{"compound": "LiSrP", "space_group": "P63/mmc", "method": "r²SCAN", "electronic permittivity": 6.96, "ionic permittivity": 12.7, "refractive index": 2.64, "birefringence": 0.237, "reflectance below the gap": 0.203, "electronic polarisability [Å³ per formula unit]": 10.6}